Calculated properties

According to r2SCAN, trigonal Ir28Zn28B (P3, No. 143) has a magnetic moment of 0.00 μB per formula unit. At the LDA+SOC level, LiMgCoPb (F-43m) (remark: doubtful) shows a total spin moment of 0.00 μB/formula unit. According to r2SCAN+U, CoRh2O4 (Fd-3m) has a total magnetization per formula unit of 0.00 μ_B. At the LDA level, trigonal Fe3MoAl2 (P3m1, No. 156) (remark: another spin order may be lower) shows a total spin moment of 4.96 μB per formula unit. According to PBE, monoclinic BaMn8P4 (C2/m, No. 12) has a total spin moment per formula unit of 0.00 μB. At the r2SCAN+rVV10 level, trigonal Pb2GeSe3 (P-3m1, No. 164) shows a total magnetic moment of 0.00 μB per formula unit. At the LAK level, anti-ThCr2Si2-type Gd2BiO2 (remark: other calculations of this phase find no net moment) shows a magnetic moment of 14.00 μB per formula unit. At the r2SCAN level, orthorhombic Mo7B2 (Cmmm, No. 65) shows a total magnetic moment per formula unit of 0.00 μB. At the r2SCAN+rVV10 level, AgHBrF (Cmc21) shows a net moment of 0.00 μB/formula unit. At the r2SCAN level, monoclinic Gd2MgSiO6 (P21/c, No. 14) shows a magnetic moment of 0.00 μB/formula unit. At the r2SCAN+U level, rhombohedral ZnMnF6 (R-3, No. 148) shows a magnetic moment of 3.00 μB/formula unit. At the r2SCAN level, tetragonal TiNi6Al (P4/mmm, No. 123) shows a magnetic moment of 0.57 μB/formula unit. According to r2SCAN+rVV10, orthorhombic BaTm2Se4 (Pnma, No. 62) (remark: 4f moments left out) has a total magnetic moment of 0.00 μB/formula unit. At the PBEsol level, tetragonal LiSmS2 (P4/mmm, No. 123) (remark: another spin order may be lower) shows a magnetic moment per formula unit of 5.0 μB. According to r2SCAN+U, KV4O9 (Pc) (remark: the magnetic order is undecided) has a net moment per formula unit of 1.00 μB. At the r2SCAN level, cubic Rb2AgPbF6 (Fm-3m, No. 225) shows a total magnetization of 0.00 μB per formula unit. According to PBE, tetragonal SmSF (P4/nmm, No. 129) (remark: 4f moments left out) has a magnetic moment of 0.00 μB/formula unit. At the HSE06 level, Nb2MoCo (Fm-3m) (remark: another spin order may be lower) shows a magnetic moment of 1.36 μB per formula unit. At the r2SCAN level, Mn3PtAu2Sb3 (P3m1) (remark: another spin order may be lower) shows a magnetic moment of 14.00 μB/formula unit. At the PBEsol level, orthorhombic Co3Ge2 (Pnma, No. 62) shows a magnetic moment of 0.00 μB per formula unit. At the r2SCAN level, Nb2WC3 (P63/mcm) shows a total magnetic moment of 0.00 μB per formula unit. According to r2SCAN+rVV10, cubic GeB31P32 (P-43m, No. 215) has a total magnetic moment of 0.00 μB/formula unit. At the TASK level, trigonal W2V2SSe7 (P3m1, No. 156) (remark: another spin order may be lower) shows a total magnetic moment per formula unit of 2.02 μB. At the r2SCAN level, tetragonal MgInAlTe4 (I-4, No. 82) shows a total magnetic moment of 0.00 μB/formula unit.